Calculated properties

According to PBEsol, monoclinic Bi$_{4}$CrMo (C2) has a cell volume of 303.5 Å³ and a number of atoms in the cell of 12. According to PBE, tetragonal N$_{3}$V$_{2}$Zr (I4/mmm) has a cell volume (Z = 2) of 121.6 Å³. According to r²SCAN, orthorhombic DyPrS$_{3}$ (Pnma) has a cell volume of 460.2 Å³, a number of atoms in the cell of 20 and a volume per atom of 23.01 Å³. According to HSE03, orthorhombic Au$_{4}$HfSi (Cmmm) has a cell volume (12 atoms) of 213.9 Å³. At the r²SCAN level, tetragonal GeTe$_{3}$ (P4/mmm) shows a cell volume of 119.8 Å³ and a number of formula units Z of 1. According to LDA, cubic silicon disulfide (SiS$_{2}$) (Pa$\bar{3}$) has a cell volume (12 atoms) of 184.7 Å³. According to PET-OMat-S (machine-learned potential), tetragonal CoMnNi$_{6}$ (P4/mmm) has a cell volume of 88.58 Å³ and a number of atoms in the cell of 8. According to BLYP, orthorhombic Cu$_{4}$S$_{2}$Te$_{2}$Ti (Fmm2) has a cell volume (36 atoms) of 819.6 Å³. At the vdW-DF3-opt2 level, monoclinic Br$_{2}$ClI$_{6}$Sc$_{3}$ (Cm) shows a cell volume (Z = 2) of 989.4 Å³ and a volume per atom of 41.22 Å³. According to r²SCAN, tetragonal AlO$_{6}$TaTi (P4$_{2}$nm) has a cell volume of 185.6 Å³ and a number of formula units Z of 2. According to MACE-MPA-0+D3(BJ) (machine-learned potential), rhombohedral MgO$_{6}$Si$_{2}$Zn (R3) has a cell volume (hexagonal axes) of 269.1 Å³, a number of formula units Z of 3 and a volume per atom of 8.969 Å³. According to HSE06, CaPbF4 (P4/mmm) has a cell volume of 93.42 Å³ and a number of formula units Z of 1. At the LDA level, θ-tantalum nitride (P$\bar{6}$m2) shows a cell volume of 20.81 Å³ and a number of formula units Z of 1. At the PBEsol level, tetragonal Ge$_{3}$PtSr (I4mm) shows a cell volume of 202.4 Å³ and a number of atoms in the cell of 10. According to r²SCAN+rVV10, hexagonal CaGa$_{5}$ (P6/mmm) has a cell volume (6 atoms) of 118.3 Å³. According to LDA, orthorhombic B$_{2}$NP (Amm2) has a cell volume of 82.60 Å³ and a number of formula units Z of 2. According to PBE, tavorite-type iron fluorosulfate (C2/c) has a cell volume (28 atoms) of 352.8 Å³. According to r²SCAN+U, perovskite O$_{3}$TiY (Pnma) has a cell volume of 232.4 Å³ and a number of formula units Z of 4. According to r²SCAN, cubic Ni$_{6}$PtSn (Fm$\bar{3}$m) has a cell volume (Z = 4) of 391.0 Å³. According to r²SCAN+rVV10, Na3Pm2BiSe6 (C2/m) has a cell volume of 635.0 Å³ and a number of atoms in the cell of 24. At the spline MEAM (force field) level, bct silicon (I4/mmm) shows a cell volume of 166.3 Å³ and a number of atoms in the cell of 8. At the r²SCAN+U+rVV10 level, monoclinic Br$_{6}$CoSn (C2/c) shows a cell volume of 921.9 Å³ and a number of formula units Z of 4. At the PBEsol level, orthorhombic Mg$_{2}$Se$_{4}$SnZn (Pmm2) shows a cell volume (Z = 1) of 172.0 Å³. At the rev-vdW-DF2 level, Ca4Cl3FAt4 (I-42m) shows a cell volume (Z = 2) of 724.4 Å³ and a volume per atom of 30.18 Å³.